First-principles data

CuIn3Sb2Te2 (space group Fmm2); HSE06+D3; total magnetic moment per formula unit 0.00 μB
KLaW2O8 (space group C2/m); HSE06; total magnetic moment per formula unit 0.00 μB
NaScMnCl6 (space group P312); revPBE0 (remark: another spin order may be lower); total magnetic moment per formula unit 5.00 μB
CoRhP (space group Pnma); PBE; total magnetic moment per formula unit 0.2 μB
Fe5Pt3 (space group I4/mmm); r²SCAN; total magnetic moment per formula unit 16.53 μB
Hf2GeTe2 (space group P-3c1); r²SCAN+D4; total magnetic moment per formula unit 0.00 μB
AgNi2CoO6 (space group C2/m); r²SCAN+U+rVV10; total magnetic moment per formula unit 0.00 μB
RbMnPdCl6 (space group Cm); r²SCAN+U+rVV10; total magnetic moment per formula unit 0.00 μB
Rb2ScCrF6 (space group I4/mmm); r²SCAN+U; total magnetic moment per formula unit 0.00 μB
AuIn2 (space group P2_1/m); r²SCAN; total magnetic moment per formula unit 0.00 μB
Sn2SiTe6 (space group P-31m); r²SCAN+rVV10; total magnetic moment per formula unit 0.00 μB
MnNiSn (space group P6_3/mmc); r²SCAN (remark: another spin order may be lower); total magnetic moment per formula unit 3.94 μB
CaTi(BO3)2 (space group R-3); r²SCAN+U+rVV10; total magnetic moment per formula unit 0.00 μB
TaWO5 (space group P-1); r²SCAN; total magnetic moment per formula unit 0.00 μB
Fe6AlAsN2 (space group I-42m); HSEsol (remark: another spin order may be lower); total magnetic moment per formula unit 6.20 μB
AgCd2InS4 (space group Pmn21); r²SCAN+rVV10; total magnetic moment per formula unit 0.00 μB
tavorite-type LiMg(SO4)F; r²SCAN; total magnetic moment per formula unit 0.00 μB
La3SbO4Cl4 (space group P4mm); r²SCAN+D3; total magnetic moment per formula unit 0.00 μB
Mg3CoO4 (space group R-3m); r²SCAN+U (remark: the magnetic order is undecided); total magnetic moment per formula unit 3.00 μB
LiSrOF (space group Pnma); r²SCAN; total magnetic moment per formula unit 0.00 μB
Ba4Ag3Te (space group Pm); r²SCAN; total magnetic moment per formula unit 0.44 μB
Rb2Cd2BrCl5 (space group Pmc2_1); r²SCAN+rVV10; total magnetic moment per formula unit 0.00 μB
K2CrO3 (space group Cmc2_1); r²SCAN+U (remark: the magnetic order is undecided); total magnetic moment per formula unit 2.00 μB
BaZrN2 (space group P4/nmm); B3LYP; total magnetic moment per formula unit 0.00 μB